DFT results

| crystal | symmetry | case | theory | remark | result |
|---|---|---|---|---|---|
| Rb2NbI6 | C2/m | - | r2SCAN+rVV10 shifted to the HSE06 gap | - | calculated energy difference ΔE (absorption onset minus band gap) 0.97 eV; photon energy at which the direct absorption coefficient reaches 10 μm⁻¹ 2.37 eV; α_direct at λ = 589 nm 0.23 per μm; η_max of an ideal 0.5 μm thick solar cell (direct transitions only) 13.6 % |
| MgZr3N4 | I4/mmm | (100) facet | DFT-r2SCAN | on (100), with the saddle 0.53 eV below the gas | Ea(H2O(g) dissociative adsorption, r2SCAN) 0.00 eV |
| La6Zn5In | Cmmm | - | DFT-r2SCAN | - | average QTAIM charge of La 1.12 e; average QTAIM charge of Zn -1.09 e; average QTAIM charge of In -1.26 e |
| Sc2Te | Pnma | (001) facet, top layer Te (out of ScTe), then Sc (out of ScTe), Sc, Sc, Sc, Te, Sc, Te, 2 Sc, Te, Sc, Te, Sc, Sc, Sc, ScTe, ScTe and Sc | DFT-r2SCAN | - | surface energy per unit area 1.05 J/m2 |